Simulation summary

PBEsol predicts that Sc<sub>4</sub>Sb<sub>3</sub>Se in Cmmm, orthorhombic has a conventional cell volume of 373.1 Å³ and a number of formula units Z of 2. r2SCAN gives Ba8Pt4Au in Cm a volume of the unit cell of 1175 Å³ and a number of atoms in the cell of 26. PBE gives Hf<sub>2</sub>LaKO<sub>6</sub> in Fm-3m, cubic a volume of the conventional unit cell (Z = 4) of 567.9 Å³. r2SCAN+rVV10+SOC predicts that Sn<sub>6</sub>AuCuZr<sub>10</sub> in P-31m, trigonal has a cell volume V of 382.4 Å³, a number of atoms in the cell of 18 and a volume per atom of 21.24 Å³. r2SCAN+rVV10 predicts that In2SeS in P-6m2 has a unit cell volume of 223.0 Å³ and a number of formula units Z of 2. PBEsol gives Be2ZnHgSe4 in I-4 a unit cell volume (16 atoms) of 329.8 Å³. PET-MAD-S 1.6 (machine-learned potential) gives BiBa<sub>2</sub> in I4/mmm, tetragonal a volume of the conventional unit cell (Z = 4) of 535.3 Å³. r2SCAN+rVV10 gives WCdN<sub>2</sub> in P6<sub>3</sub>mc, hexagonal a conventional cell volume of 95.04 Å³ and a number of formula units Z of 2. r2SCAN predicts that CuMgAs in P4/nmm, tetragonal has a conventional cell volume (6 atoms) of 98.28 Å³. HISS+SOC predicts that AlGaPSb in Pmc2<sub>1</sub>, orthorhombic has a conventional cell volume of 192.8 Å³, a number of atoms in the cell of 8 and a volume per atom of 24.10 Å³. r2SCAN predicts that CoGdSi<sub>3</sub> in Fmm2, orthorhombic has a cell volume V of 312.5 Å³ and a number of atoms in the cell of 20. r2SCAN+SOC gives Nb<sub>3</sub>Ta<sub>3</sub>As<sub>3</sub>Sb<sub>2</sub>P in C2, monoclinic a cell volume V (Z = 2) of 442.8 Å³.